[r²SCAN+rVV10] amorphous Ge₀.₃₄As₀.₁₅Se₀.₅₁ (remark: a learned potential made the glass): high-frequency dielectric constant = 9.00, static dielectric constant = 13.7
[r²SCAN+rVV10] amorphous Ge15Sb12Se47Te26 (remark: a learned potential made the glass): high-frequency dielectric constant = 9.79, static dielectric constant = 17.5
[r²SCAN+rVV10] amorphous Si₀.₇₄Ba₀.₂₆O₁.₇₄ (remark: a learned potential made the glass): high-frequency dielectric constant = 2.50, static dielectric constant = 7.16
[r²SCAN+rVV10] amorphous Ta37La36Hf27 oxide (remark: a learned potential made the glass): high-frequency dielectric constant = 4.24, static dielectric constant = 21.5
[r²SCAN+rVV10] amorphous Ti72Ta28 oxide (remark: a learned potential made the glass): high-frequency dielectric constant = 5.30, static dielectric constant = 27.9
[r²SCAN+rVV10] amorphous Sn₀.₅₉Zn₀.₄₁O₁.₅₉ (remark: a learned potential made the glass): high-frequency dielectric constant = 4.29, static dielectric constant = 15.2
[r²SCAN+rVV10] amorphous Si₀.₃₅Se₀.₆₅ (remark: a learned potential made the glass): high-frequency dielectric constant = 4.78, static dielectric constant = 6.44
[r²SCAN+rVV10] amorphous Ti₀.₅₆Ta₀.₃₇Lu₀.₀₇O₂.₁₅ (remark: a learned potential made the glass): high-frequency dielectric constant = 4.82, static dielectric constant = 21.6
[r²SCAN+rVV10] amorphous Hf₀.₅₆Zr₀.₂La₀.₁₉Y₀.₀₅O₁.₈₈ (remark: a learned potential made the glass): high-frequency dielectric constant = 4.41, static dielectric constant = 22.4
[r²SCAN+rVV10] amorphous Hf₀.₅₂Ba₀.₃₂Al₀.₁₆O₁.₆ (remark: a learned potential made the glass): high-frequency dielectric constant = 3.60, static dielectric constant = 14.5
[r²SCAN+rVV10] amorphous HfAlScOxNy (Hf:Al:Sc = 60:25:15, O:N = 50:50) (remark: a learned potential made the glass): high-frequency dielectric constant = 5.41, static dielectric constant = 22.8
[r²SCAN+rVV10] amorphous Sn₀.₆₉Zn₀.₂₅Ga₀.₀₆O₁.₇₂ (remark: a learned potential made the glass): high-frequency dielectric constant = 4.28, static dielectric constant = 15.1
[r²SCAN+rVV10] amorphous Ta₀.₈₇Te₀.₁₃O₂.₄₃₅ (remark: a learned potential made the glass): high-frequency dielectric constant = 4.20, static dielectric constant = 19.9
[r²SCAN+rVV10] amorphous Sb27Ga17Te50Se6 (remark: a learned potential made the glass): high-frequency dielectric constant = 14.8, static dielectric constant = 37.1
[r²SCAN+rVV10] amorphous As₀.₄₃S₀.₅₇ (remark: a learned potential made the glass): high-frequency dielectric constant = 6.20, static dielectric constant = 8.85
[r²SCAN+rVV10] amorphous B36Ge34Si30 oxide (remark: a learned potential made the glass): high-frequency dielectric constant = 2.28, static dielectric constant = 4.25
[r²SCAN+rVV10] amorphous Hf₀.₅₁Zr₀.₄Sr₀.₀₉O₁.₉₁ (remark: a learned potential made the glass): high-frequency dielectric constant = 4.28, static dielectric constant = 20.3
[r²SCAN+rVV10] amorphous Si–C–H (64 at.% Si, 11 at.% C and 25 at.% H, ρ = 2.160 g/cm³) (remark: a learned potential made the glass; the alloy has partly unmixed): high-frequency dielectric constant = 13.1, static dielectric constant = 14.4
[r²SCAN+rVV10] amorphous Si64N18C10H8 at 2.535 g/cm³ (remark: a learned potential made the glass): high-frequency dielectric constant = 11.7, static dielectric constant = 14.8
[r²SCAN+rVV10] amorphous Zr₀.₃₅Te₀.₆₅O₂ (remark: a learned potential made the glass): high-frequency dielectric constant = 4.38, static dielectric constant = 18.6
[r²SCAN+rVV10] amorphous HfLaOxNy (Hf:La = 93:7, O:N = 65:35) (remark: a learned potential made the glass): high-frequency dielectric constant = 5.52, static dielectric constant = 24.6
[r²SCAN+rVV10] amorphous La₀.₅Pb₀.₁₉Hf₀.₁₇Bi₀.₁₄O₁.₄₉ (remark: a learned potential made the glass): high-frequency dielectric constant = 4.61, static dielectric constant = 24.9
[r²SCAN+rVV10] amorphous In41Sn32Zn27 oxide (remark: a learned potential made the glass): high-frequency dielectric constant = 4.39, static dielectric constant = 15.6
[r²SCAN+rVV10] amorphous Hf₀.₇₄Ge₀.₂₆O₂ (remark: a learned potential made the glass): high-frequency dielectric constant = 4.08, static dielectric constant = 16.9